DFT results

amorphous SiO2/largely crystalline HfO2 with an oxide layer of 75% Ca and 25% P | r²SCAN (remark: a learned potential made the glass) | gate threshold voltage shift: -0.690 V | extra thickness: 2.470 Å | energy per cation relative to the crystalline oxide: -0.898 eV
amorphous SiO2/largely crystalline HfO2 with an oxide layer of 50% Ta and 50% V | r²SCAN (remark: a learned potential made the glass) | gate threshold voltage shift: -0.324 V | extra thickness: 3.477 Å | energy per cation relative to the crystalline oxide: -0.038 eV
a-SiO2/largely crystalline HfO2 with a layer of (Pr,W)Ox, Pr:W = 50:50 | r²SCAN (remark: a learned potential made the glass) | gate threshold voltage shift: -0.408 V | extra thickness: 3.567 Å | energy per cation relative to the crystalline oxide: -0.284 eV
a-SiO2/largely crystalline HfO2 with a layer of (Pb,Sm)Ox, Pb:Sm = 75:25 | r²SCAN (remark: a learned potential made the glass) | gate threshold voltage shift: -0.701 V | extra thickness: 3.064 Å | energy per cation relative to the crystalline oxide: -0.388 eV
amorphous SiO2/largely crystalline HfO2 with an oxide layer of 75% Tb and 25% Pr | r²SCAN (remark: a learned potential made the glass) | gate threshold voltage shift: -0.464 V | extra thickness: 2.646 Å | energy per cation relative to the crystalline oxide: -0.194 eV